* C49 zirconium disilicide: DFT-PBE formation energy per atom -0.7 eV per atom [experiment: formation enthalpy = -159.5 kJ/mol (orthorhombic)]
* NaRu2P2 [I4/mmm]: DFT-r2SCAN volume-normalized absorption cross section of a small nanosphere in water (400–700 nm) 16 μm²/μm³, volume-normalized absorption cross section of a small nanosphere in water (700–1350 nm) 8.0 μm²/μm³
* Sc2ZrRh5B2 [P4/mbm]: DFT-r2SCAN electronic DOS at the Fermi energy 0.20 per eV per atom
* Ru4Ni (001) [Immm], 13.1 Å thick layer: DFT-r2SCAN mean nearest-neighbor separation 2.520 Å, film thickness measured between the outermost atomic centers 11.46 Å, shortest interatomic distance 2.463 Å
* Ga2Al2C [R-3m]: DFT-r2SCAN magnetic moment per atom 0.0 μB/atom
* KSeO2F [P21/m]: HSE06+BSE Eb (lowest direct exciton) 2.488 eV, optical gap (lowest bright exciton) 2.320 eV
* Ba2Zn4AlGaGe2 [Amm2]: DFT-PBEsol Debye temperature from elastic constants 301.8 K
* TiV3Pd8 [Pmmm], double counting: fixed, bands: r2scan, kelvin: 600: r2SCAN+DMFT at 600 K with a fixed double counting, paramagnetic DMFT spectral gap in the paramagnetic state 0.0 eV, DMFT mass enhancement 1.41, maximum single-axis long-lived local moment of the paramagnetic phase from DMFT 0.64 μ_B